DFT results

Crystal	Space group	System	Functional	Remark	Result
Ag2In3Ga9	Immm	-	r²SCAN	-	Ag 4d partial density of states at the Fermi level per eV per Ag atom 0.060; In 5s partial density of states at the Fermi level per eV per In atom 0.16; In 5p partial density of states at the Fermi level per eV per In atom 0.21; Ga 4s partial density of states at the Fermi level per eV per Ga atom 0.082; Ga 4p partial density of states at the Fermi level per eV per Ga atom 0.27
Rh2Zr2O7	Fd-3m, No. 227	-	r2SCAN+SOC	-	spin-splitting energy ΔE (VB) 0.00 meV; VB spin-splitting coefficient α 0.00 eV Å; spin-orbit-induced spin splitting in the conduction band 0.00 meV; spin-splitting parameter α of the conduction band 0.00 eV Å
BeCu2SnTe4	I-42m, No. 121	-	r²SCAN	-	mean atomic volume 27.0 Å³ per atom
Cs2LiYbAt6	Fm-3m	-	r2SCAN+rVV10	One compound that might be among its lowest competing phases, Yb6At13 (structure by analogy, space group P-1, with 38 atoms in its primitive cell), went uncalculated, so the energy above the hull may be too low	energy above the convex hull 17 meV per atom
In0.6875Al0.0625Ga0.25As/In0.5Al0.375Ga0.125As on InP(001)	-	-	HSE06+SOC	-	conduction band offset of the second layer with respect to the first layer 0.380 eV; valence band offset of the first layer with respect to the second layer 0.217 eV; calculated band gap of the first layer 0.578 eV; calculated band gap of the second layer 1.18 eV
Ag2Ga2TeS3	C2, No. 5	-	r2SCAN+rVV10	-	ρ 5.19 g/cm^3; ΔE vs. competing phases 24 meV per atom; cohesive energy 3.54 eV atom⁻¹
Sr2LaCu3O7	Pmmm, No. 47	-	r²SCAN	-	plasma energy 2.15 eV; vF,rms 3.49 ×10⁵ m/s; ρ0 × λ 39.5 ×10⁻¹⁶ Ω m²; smallest intraband plasma frequency 0.59 eV; plasma frequency along the direction where it is highest 3.15 eV; product of bulk resistivity and mean free path (ρ0λ) along the optimal axis 19.8 ×10⁻¹⁶ Ω m²
Sr2HfZrAs4	P2/m, No. 10	-	r²SCAN	-	44 component of the elastic stiffness tensor in Voigt notation 61.6 GPa; 55 component of the elastic stiffness tensor in Voigt notation 61.2 GPa; 66 component of the elastic stiffness tensor in Voigt notation 49.8 GPa; 15 component of the elastic stiffness tensor in Voigt notation -20.7 GPa; 25 component of the elastic stiffness tensor in Voigt notation 20.8 GPa; 35 component of the elastic stiffness tensor in Voigt notation 0.1 GPa
CsAgPuCl6	P-31c, No. 163	-	r2SCAN+rVV10 shifted to the HSE06 gap	-	calculated absorption onset relative to the band gap 0.03 eV; energy at which direct absorption first reaches 10 per micrometre 2.23 eV; 589 nm absorption coefficient due to k-conserving transitions 0.055 per μm; ideal PCE at 0.5 μm absorber thickness (direct transitions only) 16.8 %
film of NbN(100) [Fm-3m] on TaC(100) [Fm-3m], lattice match 2	-	-	r2SCAN+rVV10	-	ideal work of separation 1.59 J/m²; shortest distance across the interface 2.16 Å; contact potential -0.726 eV
PbBrI	R-3m, No. 166	-1% biaxial strain in the (0001) plane	rVV10	-	minimum optical phonon frequency ω_min at the Γ point (imaginary modes negative) 18.34 cm⁻¹
TlAgZnF6	P-31c	-	r2SCAN shifted to the HSE06 gap	-	ordinary index no at 589 nm (E ⊥ c) 1.72; nc(589 nm) 1.68
Cu2InVSe4	Ama2, No. 40	-	r²SCAN	-	energy above the convex hull 115 meV per atom; cohesive energy 3.66 eV atom⁻¹; ρ 5.09 g/cm^3
Sc3CrO6	R-3, No. 148	-	vdW-DF2	-	calculated smallest direct gap 2.03 eV
CaY2Ga2	P4/mbm, No. 127	-	r²SCAN	-	bulk resistivity times mean free path along the axis where the product is largest 53.9 ×10⁻¹⁶ Ω m²; spin polarisation of the current 13 %
TaAsO5	P4/nmm, No. 129	-3.6% uniaxial strain along [110]	GGA-PBEsol	-	strain energy 7.761 meV per atom; uniaxial stress (tension positive) -5.264 GPa